Calculated properties

half-Heusler PdSnTi / DFT (r2SCAN) / shear modulus: 53.2 GPa / Young's modulus of elasticity: 141 GPa / Poisson's ratio σ: 0.32 / mass per unit volume: 7.72 g cm⁻³ / inverse volume compressibility: 132 GPa / elastic anisotropy index Aᵁ: 0.22
L21 AsCo2Mn / DFT (r2SCAN) / shear modulus: 80.3 GPa / Young's modulus of elasticity: 212 GPa / Poisson's ratio σ: 0.32 / mass per unit volume: 8.72 g cm⁻³ / inverse volume compressibility: 197 GPa / elastic anisotropy index Aᵁ: 0.22
SrAs2S4 in P1 / DFT (r2SCAN) / shear modulus: 10 GPa / Young's modulus of elasticity: 25 GPa
Ba2F2O9Ti4 in C2/m / DFT (r2SCAN) / shear modulus: 68.5 GPa / Young's modulus of elasticity: 176 GPa / Poisson's ratio σ: 0.28 / mass per unit volume: 4.97 g cm⁻³ / inverse volume compressibility: 133 GPa / elastic anisotropy index Aᵁ: 0.47